Simulation summary

We ran DFT-HSE06 on AlCo2Lu2 [Immm] and found that its cell volume (Z = 2) is 172.9 Å³.
We ran AM05 on Na2Ga2GeS6 [Fdd2] and found that its cell volume V is 2119 Å³ and its number of formula units Z is 8.
When rubidium hydrosulfide (RbHS) [P21/m] is calculated with DFT (LDA), the cell volume V (6 atoms) is 142.4 Å³.
When CoSeS [P213] is calculated with DFT-r2SCAN, the volume of the unit cell (12 atoms) is 186.0 Å³ and the volume per atom is 15.50 Å³.
When CSi3 [Pmmn] is calculated with HSEsol, the volume of the unit cell (Z = 2) is 116.5 Å³.
We ran DFT (LDA) on ZrY2MgN4 [I-42m] and found that its cell volume V (16 atoms) is 251.6 Å³ and its volume per atom is 15.72 Å³.
We ran DFT-r2SCAN on Mg4B2O3 [P-3m1] and found that its unit cell volume is 85.05 Å³ and its number of atoms in the cell is 9.
When Bi3SnLa [Pbcm] is calculated with r2SCAN+rVV10, the unit cell volume is 628.8 Å³ and the number of atoms in the cell is 20.
When W3Zr2B3 [P21/m] is calculated with DFT-r2SCAN, the unit-cell volume (Z = 8) is 838.4 Å³ and the volume per atom is 13.10 Å³.
When Nb4YC5 [C2/m] is calculated with DFT-r2SCAN, the cell volume V (Z = 2) is 239.8 Å³.
When Rb2SbSeCl5 [I4mm] is calculated with DFT-PBEsol, the volume of the conventional unit cell is 529.7 Å³ and the number of formula units Z is 2.
We ran DFT-r2SCAN on chalcostibite copper antimony disulfide [Pnma] and found that its cell volume V is 336.5 Å³ and its number of atoms in the cell is 16.
When LuPdSn [P-62m] is calculated with DFT-PBEsol, the cell volume is 182.8 Å³, the number of atoms in the cell is 9 and the volume per atom is 20.31 Å³.
When Hf3CO2 [I4/mmm] is calculated with rSCAN, the cell volume is 142.6 Å³, the number of formula units Z is 2 and the volume per atom is 11.89 Å³.
When half-Heusler LuPtSb [F-43m] is calculated with PET-OMAD-S (machine-learned potential), the unit cell volume is 269.6 Å³ and the number of formula units Z is 4.
We ran DFT-PBE on TiAg3 [Pm-3m] and found that its cell volume V is 72.19 Å³ and its number of atoms in the cell is 4.